DFT results

## Ca(BF4)3 in P63/m
DFT-r2SCAN results
average phonon frequency: 401 cm⁻¹
first-moment Debye temperature: 769 K
largest phonon band gap: 252 cm⁻¹
E_ZPE: 74.6 meV atom⁻¹
specific isochoric heat capacity c_v at T = 298 K: 0.951 kJ/(kg K)

## NbAu2 in P6/mmm
DFT-r2SCAN results
mean vibrational wavenumber of the Nb sublattice: 144 cm⁻¹
mean vibrational wavenumber of the Au sublattice: 119 cm⁻¹

## Ca2Fe2O7 in Imma
r2SCAN+U results
average phonon frequency: 343 cm⁻¹
first-moment Debye temperature: 659 K
largest phonon band gap: 0 cm⁻¹
E_ZPE: 63.9 meV atom⁻¹
specific isochoric heat capacity c_v at T = 298 K: 0.707 kJ/(kg K)

## CaN in C2/m
DFT-r2SCAN results
mean vibrational wavenumber of the Ca sublattice: 216 cm⁻¹
mean vibrational wavenumber of the N sublattice: 418 cm⁻¹

## ReTeS in F-43m
DFT-r2SCAN results
mean vibrational wavenumber of the Re sublattice: 177 cm⁻¹
mean vibrational wavenumber of the Te sublattice: 133 cm⁻¹
mean vibrational wavenumber of the S sublattice: 332 cm⁻¹

## La3FeO7 in Cmcm
r2SCAN+U results
average phonon frequency: 286 cm⁻¹
first-moment Debye temperature: 550 K
largest phonon band gap: 0 cm⁻¹
E_ZPE: 53.3 meV atom⁻¹
specific isochoric heat capacity c_v at T = 298 K: 0.391 kJ/(kg K)

## MnSbSe4 in C2/m
r2SCAN+rVV10 results
mean vibrational wavenumber of the Mn sublattice: 212 cm⁻¹
mean vibrational wavenumber of the Sb sublattice: 126 cm⁻¹
mean vibrational wavenumber of the Se sublattice: 134 cm⁻¹

## CdInBr3 in Pnma
r2SCAN+rVV10 results
mean vibrational wavenumber of the Cd sublattice: 93 cm⁻¹
mean vibrational wavenumber of the In sublattice: 46 cm⁻¹
mean vibrational wavenumber of the Br sublattice: 95 cm⁻¹

## CuScOSe in P4/nmm
DFT-r2SCAN results
mean vibrational wavenumber of the Cu sublattice: 109 cm⁻¹
mean vibrational wavenumber of the Sc sublattice: 236 cm⁻¹
mean vibrational wavenumber of the O sublattice: 446 cm⁻¹
mean vibrational wavenumber of the Se sublattice: 137 cm⁻¹

## ZnMnScS4 in Imma
DFT-r2SCAN results
mean vibrational wavenumber of the Zn sublattice: 139 cm⁻¹
mean vibrational wavenumber of the Mn sublattice: 179 cm⁻¹
mean vibrational wavenumber of the Sc sublattice: 207 cm⁻¹
mean vibrational wavenumber of the S sublattice: 235 cm⁻¹

## LTT La2NiO4
r2SCAN+U results
mean vibrational wavenumber of the La sublattice: 132 cm⁻¹
mean vibrational wavenumber of the Ni sublattice: 244 cm⁻¹
mean vibrational wavenumber of the O sublattice: 350 cm⁻¹

## TbPO4 in I41/amd
DFT-r2SCAN results
mean vibrational wavenumber of the Tb sublattice: 150 cm⁻¹
mean vibrational wavenumber of the P sublattice: 652 cm⁻¹
mean vibrational wavenumber of the O sublattice: 517 cm⁻¹

## cubic AlP
DFT-r2SCAN results
mean vibrational wavenumber of the Al sublattice: 311 cm⁻¹
mean vibrational wavenumber of the P sublattice: 306 cm⁻¹

## WGe2 in Pnma
DFT-r2SCAN results
mean vibrational wavenumber of the W sublattice: 160 cm⁻¹
mean vibrational wavenumber of the Ge sublattice: 203 cm⁻¹

## SrAl2Si2 in P-3m1
DFT-r2SCAN results
average phonon frequency: 233 cm⁻¹
first-moment Debye temperature: 447 K
largest phonon band gap: 28 cm⁻¹
E_ZPE: 43.4 meV atom⁻¹
specific isochoric heat capacity c_v at T = 298 K: 0.560 kJ/(kg K)

## CsSbS2 in P21/c
r2SCAN+rVV10 results
mean vibrational wavenumber of the Cs sublattice: 55 cm⁻¹
mean vibrational wavenumber of the Sb sublattice: 113 cm⁻¹
mean vibrational wavenumber of the S sublattice: 194 cm⁻¹

## Sr2ZnScO5 in Cmc21
DFT-r2SCAN results
mean vibrational wavenumber of the Sr sublattice: 143 cm⁻¹
mean vibrational wavenumber of the Zn sublattice: 176 cm⁻¹
mean vibrational wavenumber of the Sc sublattice: 219 cm⁻¹
mean vibrational wavenumber of the O sublattice: 349 cm⁻¹

## SrRuF6 in P-1
DFT-r2SCAN results
mean vibrational wavenumber of the Sr sublattice: 103 cm⁻¹
mean vibrational wavenumber of the Ru sublattice: 275 cm⁻¹
mean vibrational wavenumber of the F sublattice: 307 cm⁻¹

## SrPS4 in P-1
r2SCAN+rVV10 results
mean vibrational wavenumber of the Sr sublattice: 95 cm⁻¹
mean vibrational wavenumber of the P sublattice: 410 cm⁻¹
mean vibrational wavenumber of the S sublattice: 239 cm⁻¹

## pyrochlore Gd2Ir2O7
DFT-r2SCAN results
mean vibrational wavenumber of the Gd sublattice: 126 cm⁻¹
mean vibrational wavenumber of the Ir sublattice: 191 cm⁻¹
mean vibrational wavenumber of the O sublattice: 451 cm⁻¹

## AgNb2F12 in P-1
r2SCAN+rVV10 results
mean vibrational wavenumber of the Ag sublattice: 148 cm⁻¹
mean vibrational wavenumber of the Nb sublattice: 261 cm⁻¹
mean vibrational wavenumber of the F sublattice: 303 cm⁻¹

## YbAuSb in P63mc
DFT-r2SCAN results
mean vibrational wavenumber of the Yb sublattice: 76 cm⁻¹
mean vibrational wavenumber of the Au sublattice: 64 cm⁻¹
mean vibrational wavenumber of the Sb sublattice: 117 cm⁻¹

## Sr3In2As4 in C2/c
r2SCAN+rVV10 results
mean vibrational wavenumber of the Sr sublattice: 102 cm⁻¹
mean vibrational wavenumber of the In sublattice: 121 cm⁻¹
mean vibrational wavenumber of the As sublattice: 142 cm⁻¹

## NaBa3BiO6 in R-3c
DFT-r2SCAN results
mean vibrational wavenumber of the Na sublattice: 194 cm⁻¹
mean vibrational wavenumber of the Ba sublattice: 105 cm⁻¹
mean vibrational wavenumber of the Bi sublattice: 158 cm⁻¹
mean vibrational wavenumber of the O sublattice: 329 cm⁻¹